| crystal | symmetry | method | result |
|---|---|---|---|
| Al3 Ni12 Sb1 | P4/mmm, No. 123 | r2SCAN | hull distance 7 meV per atom; cohesion energy 4.66 eV per atom; total DOS at the Fermi energy 0.52 per eV per atom; unrenormalized Sommerfeld coefficient γ0 19.7 mJ/(mol K²); crystallographic density Dx 8.28 g/cm^3; formation energy with SOC -0.342 eV per atom |
| C₁₈H₁₆IS₈ | P1̄, No. 2 | r2SCAN+rVV10 | hull distance 189 meV per atom; cohesion energy 4.63 eV per atom; total DOS at the Fermi energy 0.11 per eV per atom; unrenormalized Sommerfeld coefficient γ0 11.6 mJ/(mol K²); crystallographic density Dx 1.95 g/cm^3; formation energy with SOC 0.070 eV per atom |
| Cr2 Dy1 Si2 | I4/mmm, No. 139 | r2SCAN | hull distance 0.0 meV per atom; total DOS at the Fermi energy 0.42 per eV per atom; unrenormalized Sommerfeld coefficient γ0 4.95 mJ/(mol K²); crystallographic density Dx 6.36 g/cm^3; net non-4f magnetic moment 0.00 μB per formula unit |
| Pt1 Se3 Tl1 U1 | Cmcm, No. 63 | r2SCAN+rVV10 | hull distance 48 meV per atom; cohesion energy 4.70 eV per atom; total DOS at the Fermi energy 0.40 per eV per atom; unrenormalized Sommerfeld coefficient γ0 5.70 mJ/(mol K²); crystallographic density Dx 9.64 g/cm^3; formation energy with SOC -0.906 eV per atom |
| Mn1 N1 Ni2 Zn1 | P4/mmm, No. 123 | r2SCAN | hull distance 82 meV per atom; cohesion energy 4.02 eV per atom; total DOS at the Fermi energy 0.44 per eV per atom; unrenormalized Sommerfeld coefficient γ0 5.25 mJ/(mol K²); crystallographic density Dx 7.63 g/cm^3 |
| Ba1 Ca4 Rh1 | C2/c, No. 15 | r2SCAN | hull distance 41 meV per atom; cohesion energy 2.80 eV per atom; total DOS at the Fermi energy 0.69 per eV per atom; unrenormalized Sommerfeld coefficient γ0 9.72 mJ/(mol K²); crystallographic density Dx 2.81 g/cm^3 |
| Al1 Sr3 | Cmcm, No. 63 | r2SCAN | hull distance 47 meV per atom; cohesion energy 2.33 eV per atom; total DOS at the Fermi energy 0.55 per eV per atom; unrenormalized Sommerfeld coefficient γ0 5.24 mJ/(mol K²); crystallographic density Dx 2.74 g/cm^3 |
| La2Ag3Ga5 | Ibam | r2SCAN | hull distance 27 meV per atom; cohesion energy 3.57 eV per atom; total DOS at the Fermi energy 0.43 per eV per atom; unrenormalized Sommerfeld coefficient γ0 10.1 mJ/(mol K²); crystallographic density Dx 7.58 g/cm^3 |